Simulation summary

r²SCAN+U run on normal spinel zinc ferrite finished: dE_g/dP = -9.3 meV/GPa, calculated volume deformation potential of the band gap a_V = 1.72 eV, calculated logarithmic volume derivative of the minimum direct bandgap = 1.75 eV, logarithmic volume derivative of the magnetic moment = 0.05, bulk modulus under hydrostatic loading = 185 GPa; vs lab value: bulk modulus = 180 GPa (franklinite, spinel, 298 K, isothermal, K' fixed at 4, high-pressure X-ray diffraction)
DFT (r2SCAN) run on F6MgPt in R-3, #148 finished: dE_g/dP = 52.6 meV/GPa, calculated volume deformation potential of the band gap a_V = -1.75 eV, calculated logarithmic volume derivative of the minimum direct bandgap = -1.75 eV, bulk modulus under hydrostatic loading = 33.3 GPa
DFT (r2SCAN) run on ClDyO3Ti in C2/m, #12 (remark: 4f levels left out) finished: dE_g/dP = 17.3 meV/GPa, calculated volume deformation potential of the band gap a_V = -1.72 eV, calculated logarithmic volume derivative of the minimum direct bandgap = -1.85 eV, bulk modulus under hydrostatic loading = 99.4 GPa
DFT (r2SCAN) run on OsPS in P2_1/c, #14 finished: dE_g/dP = 0.9 meV/GPa, calculated volume deformation potential of the band gap a_V = -0.19 eV, calculated logarithmic volume derivative of the minimum direct bandgap = -1.79 eV, bulk modulus under hydrostatic loading = 206 GPa
DFT (r2SCAN) run on Cl3Nd5O10Te2 in C2/m, #12 (remark: 4f levels left out) finished: dE_g/dP = -60.1 meV/GPa, calculated volume deformation potential of the band gap a_V = 3.07 eV, bulk modulus under hydrostatic loading = 51.1 GPa
DFT (r2SCAN) run on BaH3NaPd in P6_3/mmc, #194 finished: dE_g/dP = 27.6 meV/GPa, calculated volume deformation potential of the band gap a_V = -1.06 eV, calculated logarithmic volume derivative of the minimum direct bandgap = -1.35 eV, bulk modulus under hydrostatic loading = 38.3 GPa
DFT (r2SCAN) run on CdHgMg2S4 in I-42m, #121 finished: dE_g/dP = 50.6 meV/GPa, calculated volume deformation potential of the band gap a_V = -3.01 eV, calculated logarithmic volume derivative of the minimum direct bandgap = -3.01 eV, bulk modulus under hydrostatic loading = 59.4 GPa
r²SCAN+rVV10 run on CH6F6N3P in R-3m, #166 finished: dE_g/dP = -17.8 meV/GPa, calculated volume deformation potential of the band gap a_V = 0.35 eV, calculated logarithmic volume derivative of the minimum direct bandgap = 0.10 eV, bulk modulus under hydrostatic loading = 19.4 GPa
DFT (r2SCAN) run on F4MgSn in C2/c, #15 finished: dE_g/dP = -33.0 meV/GPa, calculated volume deformation potential of the band gap a_V = 2.33 eV, calculated logarithmic volume derivative of the minimum direct bandgap = 2.14 eV, bulk modulus under hydrostatic loading = 70.6 GPa
DFT (r2SCAN) run on SrMg3(CO3)4 in R32 finished: dE_g/dP = 16.8 meV/GPa, calculated volume deformation potential of the band gap a_V = -1.67 eV, calculated logarithmic volume derivative of the minimum direct bandgap = -1.97 eV, bulk modulus under hydrostatic loading = 99.3 GPa
DFT (r2SCAN) run on chalcopyrite CaGeN2 finished: dE_g/dP = 36.6 meV/GPa, calculated volume deformation potential of the band gap a_V = -4.06 eV, calculated logarithmic volume derivative of the minimum direct bandgap = -4.06 eV, bulk modulus under hydrostatic loading = 111 GPa
DFT (r2SCAN) run on SrGeP2 in I-42d finished: dE_g/dP = -48.4 meV/GPa, calculated volume deformation potential of the band gap a_V = 2.23 eV, calculated logarithmic volume derivative of the minimum direct bandgap = 6.32 eV, bulk modulus under hydrostatic loading = 46.1 GPa
DFT (r2SCAN) run on Ag2HgO2 in P4_32_12, #96 finished: dE_g/dP = 8.9 meV/GPa, calculated volume deformation potential of the band gap a_V = -0.44 eV, calculated logarithmic volume derivative of the minimum direct bandgap = -0.44 eV, bulk modulus under hydrostatic loading = 49.3 GPa
DFT (r2SCAN) run on Y4O4Te3 in Amm2 finished: dE_g/dP = 9.5 meV/GPa, calculated volume deformation potential of the band gap a_V = -0.78 eV, calculated logarithmic volume derivative of the minimum direct bandgap = -0.94 eV, bulk modulus under hydrostatic loading = 82.9 GPa
DFT (r2SCAN) run on Ca5P8 in C2/m, #12 finished: dE_g/dP = -26.1 meV/GPa, calculated volume deformation potential of the band gap a_V = 1.47 eV, calculated logarithmic volume derivative of the minimum direct bandgap = 1.58 eV, bulk modulus under hydrostatic loading = 56.4 GPa
DFT (r2SCAN) run on TlCeP2S6 in P21/c finished: dE_g/dP = -6.9 meV/GPa, calculated volume deformation potential of the band gap a_V = 0.18 eV, calculated logarithmic volume derivative of the minimum direct bandgap = 0.17 eV, logarithmic volume derivative of the magnetic moment = 0.04, bulk modulus under hydrostatic loading = 25.5 GPa